Calculated properties

When rhombohedral Ti4V9 (R-3m, No. 166) is calculated with DFT (r2SCAN), the energy above hull is 100 meV/atom, the cohesive energy is 4.59 eV/atom, the states at Fermi level is 1.55 per eV per atom, the unenhanced Sommerfeld coefficient is 47.6 mJ/(mol K²) and the density is 5.59 g/cm³.

When tetragonal AlMgY2 (P4/mmm, No. 123) is calculated with DFT (r2SCAN), the energy above hull is 18 meV/atom, the cohesive energy is 3.69 eV/atom, the states at Fermi level is 0.63 per eV per atom, the unenhanced Sommerfeld coefficient is 5.96 mJ/(mol K²) and the density is 3.78 g/cm³.

We ran DFT (r2SCAN) on Nb5Fe4Si4 (I4/m) and found that its energy above hull is 16 meV/atom, its cohesive energy is 5.88 eV/atom, its states at Fermi level is 0.44 per eV per atom, its unenhanced Sommerfeld coefficient is 13.5 mJ/(mol K²) and its density is 7.10 g/cm³.

When rhombohedral Br6CuNa2Sn (R3, No. 146) is calculated with r2SCAN+rVV10, the energy above hull is 55 meV/atom, the cohesive energy is 2.93 eV/atom, the states at Fermi level is 0.22 per eV per atom, the unenhanced Sommerfeld coefficient is 5.1 mJ/(mol K²), the density is 4.26 g/cm³ and the formation energy with spin-orbit coupling is -1.048 eV/atom.

We ran r2SCAN+rVV10 on rhombohedral CTa2Te2 (R-3m, No. 166) and found that its energy above hull is 9 meV/atom, its cohesive energy is 6.43 eV/atom, its states at Fermi level is 0.21 per eV per atom, its unenhanced Sommerfeld coefficient is 2.50 mJ/(mol K²), its density is 10.38 g/cm³ and its formation energy with spin-orbit coupling is -0.543 eV/atom.

We ran DFT (r2SCAN) on hexagonal Cd2Er (P6/mmm, No. 191) and found that its energy above hull is 0.0 meV/atom, its states at Fermi level is 0.62 per eV per atom, its unenhanced Sommerfeld coefficient is 4.41 mJ/(mol K²) and its density is 9.21 g/cm³.

We ran r2SCAN+U on orthorhombic hexavanadium tridecaoxide (V6O13) (Fmmm, No. 69) and found that its energy above hull is 14 meV/atom, its states at Fermi level is 0.15 per eV per atom, its unenhanced Sommerfeld coefficient is 6.8 mJ/(mol K²) and its density is 3.95 g/cm³. In experiments on V6O13 (C2/m), the density is 3.92 g/cm³.

When Ca2Pt3InSi4 (P-4m2) is calculated with DFT (r2SCAN), the energy above hull is 44 meV/atom, the cohesive energy is 5.05 eV/atom, the states at Fermi level is 0.35 per eV per atom, the unenhanced Sommerfeld coefficient is 8.3 mJ/(mol K²), the density is 8.12 g/cm³ and the formation energy with spin-orbit coupling is -0.818 eV/atom.

When La3InTe2 (Immm) is calculated with r2SCAN+rVV10, the energy above hull is 26 meV/atom, the cohesive energy is 4.82 eV/atom, the states at Fermi level is 0.30 per eV per atom, the unenhanced Sommerfeld coefficient is 4.26 mJ/(mol K²), the density is 6.34 g/cm³ and the formation energy with spin-orbit coupling is -1.432 eV/atom.

We ran DFT (r2SCAN) on orthorhombic Au2In9Y3 (Immm, No. 71) and found that its energy above hull is 100 meV/atom, its cohesive energy is 3.37 eV/atom, its states at Fermi level is 0.30 per eV per atom, its unenhanced Sommerfeld coefficient is 9.9 mJ/(mol K²), its density is 8.35 g/cm³ and its formation energy with spin-orbit coupling is -0.463 eV/atom.

We ran DFT (r2SCAN) on orthorhombic CoPd2Pt5 (Fmmm, No. 69) and found that its energy above hull is 17 meV/atom, its cohesive energy is 5.25 eV/atom, its states at Fermi level is 1.02 per eV per atom, its unenhanced Sommerfeld coefficient is 19.28 mJ/(mol K²), its density is 17.49 g/cm³ and its formation energy with spin-orbit coupling is -0.071 eV/atom.

We ran DFT (r2SCAN) on hexagonal Ga2LaMn6Sn4 (P6/mmm, No. 191) and found that its energy above hull is 56 meV/atom, its cohesive energy is 3.46 eV/atom, its states at Fermi level is 0.42 per eV per atom, its unenhanced Sommerfeld coefficient is 13.0 mJ/(mol K²), its density is 7.26 g/cm³ and its formation energy with spin-orbit coupling is -0.223 eV/atom.

We ran DFT (r2SCAN) on tetragonal PdRuY2 (P4/mmm, No. 123) and found that its energy above hull is 0.0 meV/atom, its cohesive energy is 5.33 eV/atom, its states at Fermi level is 0.34 per eV per atom, its unenhanced Sommerfeld coefficient is 3.24 mJ/(mol K²) and its density is 7.83 g/cm³.

We ran DFT (r2SCAN) on orthorhombic Ga6Mg2Sr (Immm, No. 71) and found that its energy above hull is 44 meV/atom, its cohesive energy is 2.77 eV/atom, its states at Fermi level is 0.27 per eV per atom, its unenhanced Sommerfeld coefficient is 5.67 mJ/(mol K²) and its density is 4.90 g/cm³.

We ran DFT (r2SCAN) on monoclinic Co2FePd6 (C2/m, No. 12) and found that its energy above hull is 40 meV/atom, its cohesive energy is 4.36 eV/atom, its states at Fermi level is 0.63 per eV per atom, its unenhanced Sommerfeld coefficient is 13.41 mJ/(mol K²) and its density is 10.74 g/cm³.

We ran r2SCAN+U on tetragonal CuNiO6Te (P4_2nm, No. 102) and found that its energy above hull is 102 meV/atom, its states at Fermi level is 0.07 per eV per atom, its unenhanced Sommerfeld coefficient is 1.44 mJ/(mol K²), its density is 6.27 g/cm³ and its formation energy with spin-orbit coupling is -0.892 eV/atom.

When orthorhombic PdSr3 (Pnma, No. 62) is calculated with DFT (r2SCAN), the energy above hull is 13 meV/atom, the cohesive energy is 2.72 eV/atom, the states at Fermi level is 0.57 per eV per atom, the unenhanced Sommerfeld coefficient is 5.32 mJ/(mol K²) and the density is 3.89 g/cm³.

We ran DFT (r2SCAN) on UCo2 (Fd-3m) and found that its energy above hull is 10 meV/atom, its cohesive energy is 5.06 eV/atom, its states at Fermi level is 0.85 per eV per atom, its unenhanced Sommerfeld coefficient is 6.00 mJ/(mol K²), its density is 14.5 g/cm³ and its formation energy with spin-orbit coupling is -0.128 eV/atom. In experiments on UCo2 (Fd-3m), the Sommerfeld coefficient is 35.4 mJ/(mol K²) (enhanced by spin fluctuations, fit with T^3 lnT term below 6 K, specific heat) and the density is 13.83 g/cm³ (C15).

When tetragonal AlFePt6 (P4/mmm, No. 123) is calculated with DFT (r2SCAN), the energy above hull is 8 meV/atom, the cohesive energy is 5.80 eV/atom, the states at Fermi level is 0.67 per eV per atom, the unenhanced Sommerfeld coefficient is 12.64 mJ/(mol K²), the density is 17.71 g/cm³ and the formation energy with spin-orbit coupling is -0.485 eV/atom.

We ran DFT (r2SCAN) on tetragonal BiO8PaV2 (I-4m2, No. 119) and found that its energy above hull is 82 meV/atom, its cohesive energy is 6.06 eV/atom, its states at Fermi level is 0.12 per eV per atom, its unenhanced Sommerfeld coefficient is 3.2 mJ/(mol K²), its density is 6.65 g/cm³ and its formation energy with spin-orbit coupling is -2.624 eV/atom.

When hexagonal PTiW (P-62m, No. 189) is calculated with DFT (r2SCAN), the energy above hull is 55 meV/atom, the cohesive energy is 6.17 eV/atom, the states at Fermi level is 0.33 per eV per atom, the unenhanced Sommerfeld coefficient is 2.31 mJ/(mol K²), the density is 10.18 g/cm³ and the formation energy with spin-orbit coupling is -0.805 eV/atom.

When Nb6SnSb (Pm-3) is calculated with DFT (r2SCAN), the energy above hull is 0.0 meV/atom, the cohesive energy is 5.85 eV/atom, the states at Fermi level is 1.11 per eV per atom, the unenhanced Sommerfeld coefficient is 20.96 mJ/(mol K²), the density is 8.94 g/cm³ and the formation energy with spin-orbit coupling is -0.297 eV/atom.

When monoclinic Au2Ti4Zn5 (P2/m, No. 10) is calculated with DFT (r2SCAN), the energy above hull is 99 meV/atom, the cohesive energy is 3.25 eV/atom, the states at Fermi level is 0.58 per eV per atom, the unenhanced Sommerfeld coefficient is 15.1 mJ/(mol K²), the density is 8.59 g/cm³ and the formation energy with spin-orbit coupling is -0.271 eV/atom.

We ran DFT (r2SCAN) on orthorhombic BaNp2RhS4 (Cmcm, No. 63) and found that its energy above hull is 64 meV/atom, its cohesive energy is 5.41 eV/atom, its states at Fermi level is 0.32 per eV per atom, its unenhanced Sommerfeld coefficient is 6.08 mJ/(mol K²), its density is 7.37 g/cm³ and its formation energy with spin-orbit coupling is -1.861 eV/atom.